TM predicts that PSeV (space group Immm) (remark: another spin order may be lower) has a total spin moment of 0.61 μB per formula unit. r²SCAN predicts that Ir2V (space group I41/amd) has a magnetic moment of 0.42 μB/formula unit. r²SCAN gives Co6PdNi (space group Pmm2) (remark: another spin order may be lower) a magnetic moment of 11.93 μB per formula unit. MS0 gives AgTbTe2 (space group P-421m) a magnetic moment of 0.00 μB per formula unit. PBEsol+SOC predicts that perovskite gadolinium scandate (remark: other calculations of this phase find no net moment) has a net moment per formula unit of 6.95 μB. GGA-PBEsol gives Al5Fe4Mn2Sn (space group Imm2) (remark: another spin order may be lower) a total magnetic moment of 9.89 μB/formula unit. r²SCAN gives AlAsSi2 (space group P3m1) a net moment of 0.00 μB/formula unit. r²SCAN gives Cs2F6NaSc (space group P4/mmm) a magnetic moment of 0.00 μB per formula unit. r2SCAN+rVV10 gives BaO5Sr4 (space group C2/m) a magnetic moment of 0.00 μB per formula unit. r²SCAN gives monoclinic barium carbonate a net magnetic moment of 0.00 μB/formula unit. r²SCAN gives B8MnTi3 (space group P6/mmm) a net moment per formula unit of 0.00 μB. r²SCAN predicts that Pd8V2Zn (space group C2/m) has a total spin moment per formula unit of 0.00 μB.